{"formula": "NaAlO2", "sg": "Pna2_1, No. 33", "xc": "DFT (r2SCAN)", "net moment [μB/formula unit]": 0.00}
{"formula": "NaAgMn2Cl6", "sg": "R3", "xc": "r²SCAN+U", "net magnetic moment [μB per formula unit]": 0.00}
{"formula": "Sc6CoGa2", "sg": "P-62m, No. 189", "xc": "DFT (r2SCAN)", "total spin moment per formula unit [μB]": 2.80}
{"formula": "TiRuTeO7", "sg": "C222_1, No. 20", "xc": "r²SCAN+rVV10", "remark": "the magnetic order is undecided", "net moment per formula unit [μB]": 2.0}
{"formula": "CrWN2", "sg": "P-62m", "xc": "DFT (PBEsol)", "remark": "another spin order may be lower", "magnetic moment per formula unit [μB]": 1.40}
{"formula": "Sn2WO5", "sg": "P2_1/c, No. 14", "xc": "r²SCAN+rVV10", "magnetic moment [μB/formula unit]": 0.00}
{"formula": "Nb2Cu2Be15", "sg": "R-3m, No. 166", "xc": "DFT (r2SCAN)", "net moment per formula unit [μB]": 0.00}
{"formula": "CeH3O3", "sg": "P63/m", "xc": "LAK", "remark": "another spin order may be lower", "net moment per formula unit [μB]": 1.00}
{"formula": "CuMnV2Se7", "sg": "C2, No. 5", "xc": "vdW-DF-C09", "remark": "another spin order may be lower", "magnetic moment [μB per formula unit]": 4.32}
{"formula": "Ta2Ni9Cu", "sg": "P4/mmm, No. 123", "xc": "DFT (r2SCAN)", "net moment [μB/formula unit]": 0.44}
{"formula": "K2C3O3N3H", "sg": "Cmcm, No. 63", "xc": "DFT (r2SCAN)", "net moment per formula unit [μB]": 0.00}
{"formula": "Ac2Mg3P4", "sg": "P3m1, No. 156", "xc": "r²SCANh", "total magnetic moment [μB/formula unit]": 0.00}
{"formula": "CaIn3Ge4", "sg": "I-4m2", "xc": "DFT (r2SCAN)", "net magnetic moment [μB/formula unit]": 0.00}
{"formula": "Rh2VSn", "sg": "I4/mmm", "xc": "DFT (PBEsol)", "total spin moment per formula unit [μB]": 1.17}
{"formula": "MnCoPd2Ni2", "sg": "P2/m, No. 10", "xc": "AM05", "remark": "another spin order may be lower", "total magnetic moment [μB/formula unit]": 7.08}
{"formula": "VSn2O6", "sg": "C2/m", "xc": "GAM", "total magnetic moment [μB per formula unit]": 1.00}
{"formula": "Ba16Cu7ThHfTe7O48", "sg": "P4/mmm, No. 123", "xc": "r²SCAN+U", "remark": "the magnetic order is undecided", "total magnetic moment per formula unit [μB]": 1.00}
{"formula": "TlY2CuO4", "sg": "P-3m1, No. 164", "xc": "HSEsol", "total magnetic moment [μB per formula unit]": 0.00}
{"formula": "CoNiCu3", "sg": "R3m", "xc": "SOGGA", "total spin moment per formula unit [μB]": 1.56}
{"formula": "ZnCr2O5", "sg": "Cmcm, No. 63", "xc": "hybrid DFT (HSE06)", "magnetic moment [μB per formula unit]": 0.00}
{"formula": "Cs2MoOI5", "sg": "I4mm, No. 107", "xc": "hybrid DFT (HSE06)", "remark": "not the ground state", "magnetic moment [μB per formula unit]": 1.00}
{"formula": "BaAg2CuSe3", "sg": "P2_1/m, No. 11", "xc": "DFT (r2SCAN)", "magnetic moment per formula unit [μB]": 0.00}
{"formula": "RaGeS3", "sg": "P21/c", "xc": "r²SCAN+rVV10", "magnetic moment [μB per formula unit]": 0.00}
{"formula": "CsPbPuCl6", "sg": "P1", "xc": "r²SCAN+rVV10", "total magnetic moment per formula unit [μB]": 5.00}
{"formula": "RuNi2Pt2Pd", "sg": "I-4m2, No. 119", "xc": "optB88-vdW", "magnetic moment [μB/formula unit]": 0.44}
{"formula": "MnI2", "sg": "P-3m1", "xc": "revTPSS", "remark": "it relaxed far from the starting structure; in its own antiferromagnetic order", "net magnetisation per formula unit [μB]": 0.00}
{"formula": "wurtzite-stannite Cu2CdSiS4", "xc": "hybrid DFT (HSE06)", "total magnetic moment [μB/formula unit]": 0.00}
{"formula": "ErNiSi2", "sg": "Cmcm, No. 63", "xc": "DFT (r2SCAN)", "remark": "4f moments left out", "M_tot [μB per formula unit]": 0.00}
{"formula": "BeMnN2", "sg": "P6_3/mmc, No. 194", "xc": "TPSS", "remark": "another spin order may be lower", "net magnetic moment [μB/formula unit]": 1.00}
{"formula": "ZrSi7", "sg": "Cmcm, No. 63", "xc": "DFT (r2SCAN)", "total spin moment [μB/formula unit]": 0.00}
{"formula": "RaRuCl6", "sg": "C2/c, No. 15", "xc": "r²SCAN+rVV10", "net moment per formula unit [μB]": 0.00}
{"formula": "Eu2NiCuAs2", "sg": "P-6m2, No. 187", "xc": "DFT (PBEsol)", "remark": "another spin order may be lower", "total magnetic moment per formula unit [μB]": 13.44}